1. A15 Cr$_3$Si: r2SCAN electrons per atom (filled shells, Cr 3d) 5.3, band centre from the Fermi level (filled shells, Cr 3d) -2.48 eV, electrons per atom (filled shells, Si 3p) 3.0, band centre from the Fermi level (filled shells, Si 3p) -4.46 eV
2. Ga$_3$Te$_3$I (Pnma): r²SCAN+rVV10 electrons per atom (filled shells, Ga 4s) 1.2, band centre from the valence band top (filled shells, Ga 4s) -6.40 eV, electrons per atom (filled shells, Ga 4p) 1.9, electrons per atom (filled shells, Te 5s) 1.7, band centre from the valence band top (filled shells, Te 5s) -10.74 eV, electrons per atom (filled shells, Te 5p) 4.1
3. SrLaAgTe$_3$ (Pnma): r²SCAN+rVV10 electrons per atom (filled shells, Ag 4d) 9.9, band centre from the valence band top (filled shells, Ag 4d) -4.39 eV, electrons per atom (filled shells, La 5d) 1.9, electrons per atom (filled shells, La 4f) 0.2, band centre from the valence band top (filled shells, La 4f) -1.30 eV, electrons per atom (filled shells, Te 5s) 1.8
4. Ni8AlP2 (Immm): r2SCAN electrons per atom (filled shells, Ni 3d) 8.9, band centre from the Fermi level (filled shells, Ni 3d) -2.24 eV, electrons per atom (filled shells, Al 3p) 2.5, band centre from the Fermi level (filled shells, Al 3p) -4.27 eV, electrons per atom (filled shells, P 3p) 3.8, band centre from the Fermi level (filled shells, P 3p) -5.98 eV
5. C$_{15}$H$_{12}$BF$_4$N$_3$O (P$\bar{1}$): r²SCAN+rVV10 electrons per atom (filled shells, O 2p) 4.7, band centre from the valence band top (filled shells, O 2p) -3.41 eV, electrons per atom (filled shells, N 2p) 3.2, band centre from the valence band top (filled shells, N 2p) -5.83 eV, electrons per atom (filled shells, F 2p) 5.6, band centre from the valence band top (filled shells, F 2p) -4.28 eV
6. Na3Ac2UTe6 (C2/m, #12): r²SCAN+rVV10 electrons per atom (filled shells, Te 5s) 1.7, band centre from the valence band top (filled shells, Te 5s) -10.92 eV, electrons per atom (filled shells, Te 5p) 4.7, band centre from the valence band top (filled shells, Te 5p) -2.54 eV
7. CsK$_2$PdF$_5$ (P4/mbm): r2SCAN electrons per atom (filled shells, Cs 5p) 5.9, band centre from the valence band top (filled shells, Cs 5p) -6.16 eV, electrons per atom (filled shells, K 3p) 6.0, band centre from the valence band top (filled shells, K 3p) -10.96 eV, electrons per atom (filled shells, Pd 4d) 8.4, band centre from the valence band top (filled shells, Pd 4d) -1.12 eV
8. TaNi2Zn (Fm-3m): r2SCAN electrons per atom (filled shells, Ta 5d) 4.3, band centre from the Fermi level (filled shells, Ta 5d) -3.09 eV, electrons per atom (filled shells, Ni 3d) 8.8, band centre from the Fermi level (filled shells, Ni 3d) -2.39 eV, electrons per atom (filled shells, Zn 3d) 9.9, band centre from the Fermi level (filled shells, Zn 3d) -7.40 eV